First-principles data

Task: estimate the DFT-r2SCAN result for V₂Ni (Fmmm, #69).
Answer: width of hyperbolic range 0.00 eV and mean interband ε2 from 800 to 2500 nm 54

Q: What does DFT-r2SCAN give for Fe₂MnSi (P4/mmm, #123)?
A: The width of hyperbolic range is 0.00 eV and the mean interband ε2 from 800 to 2500 nm is 46.

Task: estimate the DFT-r2SCAN result for CuZrSnS₄ (Imma, #74).
Answer: width of hyperbolic range 0.06 eV and mean interband ε2 from 800 to 2500 nm 4.0

Task: estimate the DFT-r2SCAN result for Mg8Ni2In (C2/m).
Answer: width of hyperbolic range 0.00 eV and mean interband ε2 from 800 to 2500 nm 58

Task: estimate the r²SCAN+rVV10 result for CsRbAgCl₄ (Cmcm, #63).
Answer: width of hyperbolic range 0.89 eV and mean interband ε2 from 800 to 2500 nm 3.7

Q: What does DFT-r2SCAN give for Cu₂AgAl₂ (P4/mbm, #127)?
A: The width of hyperbolic range is 0.00 eV and the mean interband ε2 from 800 to 2500 nm is 47.

Task: estimate the r²SCAN+rVV10 result for Sn₄Bi₂P (R-3m, #166).
Answer: width of hyperbolic range 0.00 eV and mean interband ε2 from 800 to 2500 nm 102

Q: What does DFT-r2SCAN give for Mg₈Rh₂Pt (C2/m, #12)?
A: The width of hyperbolic range is 0.00 eV and the mean interband ε2 from 800 to 2500 nm is 38.

Q: What does DFT-r2SCAN give for YCuIn (P6₃/mmc, #194)?
A: The width of hyperbolic range is 0.00 eV and the mean interband ε2 from 800 to 2500 nm is 23.

Task: estimate the DFT-r2SCAN result for BaCu₈Zn₄ (I4/mmm, #139).
Answer: width of hyperbolic range 0.00 eV and mean interband ε2 from 800 to 2500 nm 41

Task: estimate the DFT-r2SCAN result for Sc₃MgCu₄ (R-3m, #166).
Answer: width of hyperbolic range 0.00 eV and mean interband ε2 from 800 to 2500 nm 31

Q: What does DFT-r2SCAN give for Ca₃Ni₆GaB₂ (R-3m, #166)?
A: The width of hyperbolic range is 0.00 eV and the mean interband ε2 from 800 to 2500 nm is 36.

Task: estimate the DFT-r2SCAN result for Y₂MgCu₃ (P-3m1, #164).
Answer: width of hyperbolic range 0.00 eV and mean interband ε2 from 800 to 2500 nm 33

Q: What does DFT-r2SCAN give for Nb₃W₂Mo₂ (R-3m, #166)?
A: The width of hyperbolic range is 0.00 eV and the mean interband ε2 from 800 to 2500 nm is 37.

Task: estimate the DFT-r2SCAN result for BaNi₂In₅ (Immm, #71).
Answer: width of hyperbolic range 0.00 eV and mean interband ε2 from 800 to 2500 nm 40

Q: What does DFT-r2SCAN give for Ca2Cu3Al (P63/mmc)?
A: The width of hyperbolic range is 0.00 eV and the mean interband ε2 from 800 to 2500 nm is 47.